## SrZrP<sub>2</sub>O<sub>8</sub> [C2/m]
r2SCAN results
conventional cell volume: 335.5 Å³
number of atoms in the cell: 24

## BaSi5PN9 [Cm]
r2SCAN results
conventional cell volume (32 atoms): 376.3 Å³

## CsTiPS<sub>5</sub> [P-1]
r2SCAN+rVV10 results
conventional cell volume (Z = 2): 419.7 Å³

## Cs<sub>2</sub>Ag<sub>2</sub>TiS<sub>4</sub> [P4<sub>2</sub>/mcm]
LDA results
conventional cell volume (18 atoms): 454.3 Å³